Sr3SiCl2 (Immm)
functional: HSE06
unit cell volume: 381.4 Å³
number of formula units Z: 2

MgOF (C2/m)
functional: PBEsol
unit cell volume: 118.9 Å³
number of atoms in the cell: 12